TaNb3Ni4 in I4mm, #107 was studied in hybrid DFT (HSE06), where its unit cell volume (16 atoms) equals 228.1 Å³.